DFT results

Compound  Space group  System  Method  Remark  Result
Sr2Bi2O5  P21/m  F on O's site, site 4f at 0.19 0.51 0.93  r²SCAN with HSE06 band edges  -  number of unpaired electrons per defect of charge +1 0.00; number of unpaired electrons per defect of charge 0 1; number of unpaired electrons per defect of charge -1 0.00
CaZrSi2O7  C2  P on Si's site  r²SCAN with HSE06 band edges  -  number of unpaired electrons per defect of charge +1 0.00; number of unpaired electrons per defect of charge 0 1; number of unpaired electrons per defect of charge -1 0.00; number of unpaired electrons per defect of charge -2 1; number of unpaired electrons per defect of charge -3 0.00
RbYO2  R-3m  Y on Rb's site  r²SCAN with HSE06 band edges  further charges may be stable  number of unpaired electrons per defect of charge +2 0.00; number of unpaired electrons per defect of charge +1 1; number of unpaired electrons per defect of charge 0 2
Sr2GaTaO6  I4/m  Sr vacancy  r²SCAN with HSE06 band edges  further charges may be stable  number of unpaired electrons per defect of charge +2 0.00; number of unpaired electrons per defect of charge -1 1; number of unpaired electrons per defect of charge -2 0.00